rhombohedral TlGdS2 (R-3m, #166) was studied in r2SCAN+rVV10 and HSE06, where its strongest infrared line equals 176 cm-1, its strongest infrared line's intensity equals 1287 km/mol, its total infrared intensity equals 1939 km/mol and its highest polar longitudinal frequency equals 286 cm-1.

catamarcaite Cu6GeWS8 was studied in r2SCAN meta-GGA, where its strongest infrared line equals 345 cm-1, its strongest infrared line's intensity equals 626 km/mol, its total infrared intensity equals 1500 km/mol and its highest polar longitudinal frequency equals 441 cm-1.

triclinic CrSiF6 (P-1, #2) was studied in r2SCAN+U and HSE06, where its strongest infrared line equals 654 cm-1, its strongest infrared line's intensity equals 779 km/mol, its total infrared intensity equals 2929 km/mol and its highest polar longitudinal frequency equals 902 cm-1.

La3UO6Cl3 (P63/m) was studied in r2SCAN meta-GGA, where its strongest infrared line equals 503 cm-1, its strongest infrared line's intensity equals 2352 km/mol, its total infrared intensity equals 9960 km/mol and its highest polar longitudinal frequency equals 589 cm-1.